Calculated properties

Sr5(BO3)3Cl (C2221) was studied in r2SCAN shifted to the HSE06 gap, where its energy at which direct absorption first reaches 1 per micrometre equals 6.60 eV, its computed absorption edge offset above E_g equals 0.94 eV, its energy at which direct absorption first reaches 10 per micrometre equals 7.68 eV, its α_direct at λ = 589 nm equals 0.00 per μm and its ideal solar conversion efficiency of a 0.5 micron thick PV cell without phonon-assisted absorption equals 0.0 %.

K2Na2P4O12·2H2O (#2) was studied in r2SCAN shifted to the HSE06 gap, where its energy at which direct absorption first reaches 1 per micrometre equals 7.95 eV, its computed absorption edge offset above E_g equals 0.63 eV, its energy at which direct absorption first reaches 10 per micrometre equals 9.05 eV, its α_direct at λ = 589 nm equals 0.00 per μm and its ideal solar conversion efficiency of a 0.5 micron thick PV cell without phonon-assisted absorption equals 0.0 %.